Task: estimate the r2SCAN result for Zr4C3O in R-3m.
Answer: volume of the conventional unit cell (hexagonal axes, Z = 3) 310.0 Å³

Task: estimate the Stillinger-Weber (force field) result for Cd2Zn2Te3Se in Fmm2.
Answer: volume of the conventional unit cell 942.7 Å³ and number of atoms in the cell 32

Task: estimate the PET-OMat-S (machine-learned potential) result for URuGa5 in P4/mmm (remark: not the ground state).
Answer: volume of the conventional unit cell (7 atoms) 128.1 Å³

Q: What does PBEsol give for orthorhombic RbKAl2H8 in Cmmm?
A: The volume of the conventional unit cell (24 atoms) is 284.2 Å³.

Q: What does r2SCAN give for tetragonal Ba2CaPd4Sn3 in P-4m2?
A: The volume of the conventional unit cell (Z = 1) is 252.1 Å³ and the volume per atom is 25.21 Å³.

Q: What does SevenNet-l3i5 (machine-learned potential) give for monoclinic Zr6CB5 in C2/m?
A: The volume of the conventional unit cell (Z = 2) is 347.0 Å³ and the volume per atom is 14.46 Å³.

Q: What does SG4 give for monoclinic K2SrCd2S4 in C2/m?
A: The volume of the conventional unit cell is 484.3 Å³ and the number of atoms in the cell is 18.

Q: What does Stillinger-Weber (force field) give for trigonal Cd2ZnTe3 in P3m1?
A: The volume of the conventional unit cell is 383.4 Å³ and the number of atoms in the cell is 12.